tetragonal SnIn₄Tl₂Se₈ (P4) by a learned potential, harmonic, on a structure that the potential relaxed and DFT didn't → ratio of the lowest phonon gap's upper edge to its lower (1 if there is no gap) by a learned potential 1.23, zero-point energy by a learned potential 21.3 meV per atom, vibrational entropy at 298 K by a learned potential 681 J/(mol K)
orthorhombic BeCd₄O₅ (Pca2₁) by PET-MAD, harmonic, on a structure that the potential relaxed and DFT didn't → ratio of the lowest phonon gap's upper edge to its lower (1 if there is no gap) by a learned potential 1, zero-point energy by a learned potential 56.9 meV per atom, vibrational entropy at 298 K by a learned potential 236 J/(mol K)
monoclinic GeC (P2₁/m) by PET-MAD, harmonic, on a structure that the potential relaxed and DFT didn't → ratio of the lowest phonon gap's upper edge to its lower (1 if there is no gap) by a learned potential 1, zero-point energy by a learned potential 101.8 meV per atom, vibrational entropy at 298 K by a learned potential 39.2 J/(mol K)
hexagonal MoTeSe (P6₃mc) by a learned potential, harmonic, on a structure that the potential relaxed and DFT didn't → ratio of the lowest phonon gap's upper edge to its lower (1 if there is no gap) by a learned potential 1.24, zero-point energy by a learned potential 33.8 meV per atom, vibrational entropy at 298 K by a learned potential 95.4 J/(mol K)